First-principles data

When Rh₄IrCo₅La₂ (C2/m) is calculated with PBEsol+DMFT, the Sommerfeld coefficient γ is 126.0 mJ/(mol K²).
We ran PBEsol+DMFT on Al₂PdRhFe₂Hf₂ (P-4m2) and found that its Sommerfeld coefficient γ is 14.480 mJ/(mol K²).
We ran r2SCAN on FeV₄Ti (C2/m) and found that its energy above the convex hull is 61 meV atom⁻¹, its cohesive energy is 4.69 eV per atom, its density of states at the Fermi level is 0.76 per eV per atom, its Sommerfeld parameter γ from the bare DOS at E_F is 10.74 mJ/(mol K²) and its crystallographic density D_x is 6.24 g/cm3.
When ZnPt₂Mn (I4/mmm) is calculated with r2SCAN, the energy above the convex hull is 0.0 meV atom⁻¹, the cohesive energy is 4.71 eV per atom, the density of states at the Fermi level is 0.20 per eV per atom, the Sommerfeld parameter γ from the bare DOS at E_F is 1.88 mJ/(mol K²), the crystallographic density D_x is 14.67 g/cm3 and the formation energy with SOC is -0.671 eV per atom.
We ran r2SCAN on Al₄InRhY (P4/mmm) and found that its energy above the convex hull is 51 meV atom⁻¹, its cohesive energy is 4.41 eV per atom, its density of states at the Fermi level is 0.25 per eV per atom, its Sommerfeld parameter γ from the bare DOS at E_F is 4.13 mJ/(mol K²) and its crystallographic density D_x is 5.22 g/cm3.
We ran r2SCAN+rVV10 on PdNa₃Br₆ (R-3) and found that its energy above the convex hull is 67 meV atom⁻¹, its cohesive energy is 2.83 eV per atom, its density of states at the Fermi level is 0.55 per eV per atom, its Sommerfeld parameter γ from the bare DOS at E_F is 13.0 mJ/(mol K²) and its crystallographic density D_x is 3.92 g/cm3.
We ran r2SCAN on SnGa₂Au₂La (P-3m1) and found that its energy above the convex hull is 116 meV atom⁻¹, its cohesive energy is 3.81 eV per atom, its density of states at the Fermi level is 0.38 per eV per atom, its Sommerfeld parameter γ from the bare DOS at E_F is 5.40 mJ/(mol K²), its crystallographic density D_x is 10.07 g/cm3 and its formation energy with SOC is -0.531 eV per atom.
When AgPdSb₄ (P4/mmm) is calculated with PBEsol+DMFT, the Sommerfeld coefficient γ is 5.574 mJ/(mol K²).
When PbFCl-type gadolinium oxide chloride (GdOCl) is calculated with r2SCAN, the S_vib(50 K) is 7.8 J/(mol K), the S_vib(100 K) is 26.7 J/(mol K), the S_vib(200 K) is 59.7 J/(mol K), the S_vib(298 K) is 84.3 J/(mol K), the S_vib(600 K) is 132.9 J/(mol K) and the S_vib(1000 K) is 170.1 J/(mol K).
When ZrCa₂O₄ (Pbam) is calculated with r2SCAN, harmonic, the upper-to-lower edge frequency ratio of the lowest phonon band gap (r2SCAN, 1 if no gap) is 1, the vibrational zero-point energy at the r²SCAN level is 61.1 meV atom⁻¹ and the r2SCAN phonon entropy S_ph(298 K) is 133.0 J/(mol K).
We ran r2SCAN on Ru₂CaSrSi₄ (Pm) and found that its energy above the convex hull is 11 meV atom⁻¹, its cohesive energy is 5.05 eV per atom, its density of states at the Fermi level is 0.38 per eV per atom, its Sommerfeld parameter γ from the bare DOS at E_F is 7.12 mJ/(mol K²) and its crystallographic density D_x is 4.92 g/cm3.
When Ir₃Mg₂Ge₂ (R-3m) is calculated with r2SCAN, the energy above the convex hull is 56 meV atom⁻¹, the cohesive energy is 5.07 eV per atom, the density of states at the Fermi level is 0.44 per eV per atom, the Sommerfeld parameter γ from the bare DOS at E_F is 7.28 mJ/(mol K²), the crystallographic density D_x is 11.55 g/cm3 and the formation energy with SOC is -0.399 eV per atom.
When HfRhPtIn (I-4m2) is calculated with PBEsol+DMFT, the Sommerfeld coefficient γ is 1.948 mJ/(mol K²).
When FeNi₃Ac₄O₁₂ (P-1) is calculated with r2SCAN+U, the energy above the convex hull is 0.0 meV atom⁻¹, the density of states at the Fermi level is 0.12 per eV per atom, the Sommerfeld parameter γ from the bare DOS at E_F is 5.6 mJ/(mol K²), the crystallographic density D_x is 9.15 g/cm3 and the formation energy with SOC is -2.570 eV per atom.
We ran r2SCAN on barium acetylide (BaC₂) (C2/c) and found that its heat capacity at constant volume (50 K) is 22.8 J/(mol K), its heat capacity at constant volume (100 K) is 44.1 J/(mol K), its heat capacity at constant volume (200 K) is 59.1 J/(mol K), its heat capacity at constant volume (298 K) is 63.0 J/(mol K), its heat capacity at constant volume (600 K) is 67.5 J/(mol K) and its heat capacity at constant volume (1000 K) is 70.8 J/(mol K). Experimentally, BaC2 (I4/mmm) has a heat capacity of 63.9 J/(mol K) (298.15 K).
We ran PBEsol+DMFT on the (100) surface of RhPd3 (I4/mmm) (3.9 Å film) and found that its Sommerfeld coefficient γ is 27.596 mJ/(mol K²).